DFT results

Task: estimate the r2SCAN + SOC result for V2Pd6Au (space group Fmmm).
Answer: orbital moment per Au atom (M ∥ c) -0.007 μB